Calculated properties

Compound  System  Theory  E$_{vac}$ − E$_{VBM}$ [eV]
hexagonal digallium trisulfide  (10-10) face, Ga-terminated, with Ga$_{3}$S$_{6}$ beneath, from the bulk band edges  r²SCAN  6.07